Calculated properties

Within r2SCAN, La2Fe2Al2C (C2/m) is found to have a d_min(Al–first shell) of 2.395 Å and a largest Al–ligand distance in the first coordination shell of 2.396 Å.